First-principles data

r2SCAN gives Ti2Ag in I4/mmm a spin polarization of the current (negative for minority spin) of 0.00 %, a lowest intraband plasma frequency over all polarization directions of 3.69 eV, a largest plasma energy ħω_p along any direction of 4.49 eV, a ρλ of 14.7 10⁻¹⁶ Ω m², a product of bulk resistivity and mean free path along the most favourable axis of 10.8 10⁻¹⁶ Ω m² and a resistivity–mean free path product along the least favorable axis of 17.9 10⁻¹⁶ Ω m².

r²SCAN+rVV10 gives InGa3 in Pm-3m a spin polarization of the current (negative for minority spin) of 0.00 %, a Fermi velocity (RMS average) of 15.54 10⁵ m/s, a lowest intraband plasma frequency over all polarization directions of 11.20 eV, a ρλ of 6.5 10⁻¹⁶ Ω m², a product of bulk resistivity and mean free path along the most favourable axis of 6.5 10⁻¹⁶ Ω m² and a resistivity–mean free path product along the least favorable axis of 6.5 10⁻¹⁶ Ω m².

r²SCAN+rVV10 predicts that NiNb8PTe8 in C2/m has a spin polarization of the current (negative for minority spin) of 1 %, a Fermi velocity (RMS average) of 1.92 10⁵ m/s, a lowest intraband plasma frequency over all polarization directions of 0.70 eV, a ρλ of 51.7 10⁻¹⁶ Ω m², a product of bulk resistivity and mean free path along the most favourable axis of 35.6 10⁻¹⁶ Ω m² and a resistivity–mean free path product along the least favorable axis of 154.7 10⁻¹⁶ Ω m².

r2SCAN predicts that B2 TiNi in Pm-3m has a spin polarization of the current (negative for minority spin) of 0.00 %, a lowest intraband plasma frequency over all polarization directions of 5.87 eV, a largest plasma energy ħω_p along any direction of 5.87 eV, a ρλ of 5.6 10⁻¹⁶ Ω m², a product of bulk resistivity and mean free path along the most favourable axis of 5.6 10⁻¹⁶ Ω m² and a resistivity–mean free path product along the least favorable axis of 5.6 10⁻¹⁶ Ω m².

r2SCAN predicts that TaV5C3 in C2/m has a spin polarization of the current (negative for minority spin) of 0.00 %, a lowest intraband plasma frequency over all polarization directions of 3.26 eV, a largest plasma energy ħω_p along any direction of 3.85 eV, a ρλ of 12.0 10⁻¹⁶ Ω m², a product of bulk resistivity and mean free path along the most favourable axis of 10.6 10⁻¹⁶ Ω m² and a resistivity–mean free path product along the least favorable axis of 13.8 10⁻¹⁶ Ω m².

r2SCAN predicts that TlSnF6 in R-3 has a spin polarization of the current (negative for minority spin) of 0.00 %, a lowest intraband plasma frequency over all polarization directions of 0.31 eV, a largest plasma energy ħω_p along any direction of 0.37 eV, a ρλ of 597.1 10⁻¹⁶ Ω m², a product of bulk resistivity and mean free path along the most favourable axis of 497.4 10⁻¹⁶ Ω m² and a resistivity–mean free path product along the least favorable axis of 663.6 10⁻¹⁶ Ω m².

r2SCAN gives MgCu6Ga6 in Immm a spin polarization of the current (negative for minority spin) of 0.00 %, a lowest intraband plasma frequency over all polarization directions of 5.34 eV, a largest plasma energy ħω_p along any direction of 5.68 eV, a ρλ of 12.7 10⁻¹⁶ Ω m², a product of bulk resistivity and mean free path along the most favourable axis of 11.9 10⁻¹⁶ Ω m² and a resistivity–mean free path product along the least favorable axis of 13.4 10⁻¹⁶ Ω m².